{"compound": "AuCu3-type GdSn3", "method": "r²SCAN", "remark": "not the ground state", "net magnetic moment [μB/formula unit]": 6.97}
{"compound": "Sr2Nb2O7", "space_group": "Cmc21", "method": "r²SCAN", "net magnetic moment [μB/formula unit]": 0.00}
{"compound": "cubic InFeIr2", "space_group": "Fm-3m", "method": "SOGGA", "remark": "another spin order may be lower", "net magnetic moment [μB/formula unit]": 4.31}
{"compound": "hexagonal YTiO3", "space_group": "P63/mmc", "method": "rSCAN", "remark": "another spin order may be lower", "net magnetic moment [μB/formula unit]": 0.53}
{"compound": "tetragonal MnGe2", "space_group": "I4/mcm", "method": "HISS", "remark": "other calculations of this phase find no net moment", "net magnetic moment [μB/formula unit]": 2.58}
{"compound": "rhombohedral CoAg", "space_group": "R-3m", "method": "GGA-PBE", "remark": "another spin order may be lower", "net magnetic moment [μB/formula unit]": 1.76}
{"compound": "orthorhombic MnCo6Al5", "space_group": "Cmmm", "method": "r²SCAN", "net magnetic moment [μB/formula unit]": 0.00}
{"compound": "Ti2Co", "space_group": "I4/mmm", "method": "LAK", "net magnetic moment [μB/formula unit]": 0.48}
{"compound": "cubic Mg3CAs", "space_group": "Pm-3m", "method": "GGA-PBE", "net magnetic moment [μB/formula unit]": 0.00}
{"compound": "2H-CuAlO2", "space_group": "P63/mmc", "method": "HSE", "net magnetic moment [μB/formula unit]": 0.00}
{"compound": "hexagonal KPr3Se4", "space_group": "P63/mmc", "method": "r²SCAN+rVV10", "remark": "4f moments left out", "net magnetic moment [μB/formula unit]": 0.00}
{"compound": "hexagonal Fe2Mo", "space_group": "P63/mmc", "method": "vdW-DF2", "remark": "doubtful", "net magnetic moment [μB/formula unit]": 1.26}